Simulation summary

lutetium titanium tantalum oxide (LuTiTaO6) (P2_1/c) / r2SCAN / unit cell volume: 413.3 Å³ / number of atoms in the cell: 36
Pt3Se2 (R32) / WC / unit cell volume (hexagonal axes): 281.8 Å³ / number of formula units Z: 3
strontium iridium platinum nitride (Sr2IrPtN2) (Pmmm) / LDA / unit cell volume: 106.1 Å³ / number of formula units Z: 1 / volume per atom: 17.68 Å³
Ti3Zn2O (P4132) / r2SCAN+rVV10 / unit cell volume: 312.5 Å³ / number of formula units Z: 4 / volume per atom: 13.02 Å³